Simulation summary

Within r²SCAN+rVV10, PbPaCl₆ [C2/m] is found to have an average QTAIM atomic volume of Pb of 24.4 Å^3, an average QTAIM atomic volume of Pa of 19.6 Å^3 and an average QTAIM atomic volume of Cl of 33.6 Å^3.

Hf₂TaNi [P4/mmm] was studied in r²SCAN, where its average QTAIM atomic volume of Hf equals 15.4 Å^3, its average QTAIM atomic volume of Ta equals 23.2 Å^3 and its average QTAIM atomic volume of Ni equals 17.6 Å^3.

Zr₄SiC₂ [Cmcm] was studied in r²SCAN, where its average QTAIM atomic volume of Zr equals 14.3 Å^3, its average QTAIM atomic volume of Si equals 25.2 Å^3 and its average QTAIM atomic volume of C equals 15.3 Å^3.

Y4Ga2Si5 [P2/m] was studied in r²SCAN, where its average QTAIM atomic volume of Y equals 16.0 Å^3, its average QTAIM atomic volume of Ga equals 20.7 Å^3 and its average QTAIM atomic volume of Si equals 23.3 Å^3.